GGA-PBE run on CsGeF5 [P63/m] finished: unit cell volume (Z = 2) = 302.5 Å³
r²SCAN run on YTaGe (yttrium tantalum germanide) [P4/nmm] finished: unit-cell volume (6 atoms) = 126.6 Å³
MACE-MPA-0 (machine-learned potential) run on ordered Mg0.4Zn0.6O [Imm2] finished: unit cell volume = 246.6 Å³, number of atoms in the cell = 20, volume per atom = 12.33 Å³
HISS run on CoZrF6 (cobalt zirconium fluoride) [R-3] finished: cell volume V (hexagonal axes) = 394.9 Å³, number of atoms in the cell = 24
GGA-PBE run on BaSr3O2I4 [Cm] finished: cell volume (20 atoms) = 686.4 Å³, volume per atom = 34.32 Å³
r²SCANh run on Zn15PbGe16As8P24 [P1] finished: conventional cell volume = 1329 Å³, number of formula units Z = 1, volume per atom = 20.77 Å³
r²SCAN run on Cr2Co5Ni [I4/mmm] (remark: doubtful) finished: volume of the unit cell = 182.1 Å³, number of atoms in the cell = 16
PET-OMAD-S (machine-learned potential) run on ZrSiO4 [Cmmm] finished: unit cell volume (Z = 2) = 123.2 Å³, volume per atom = 10.27 Å³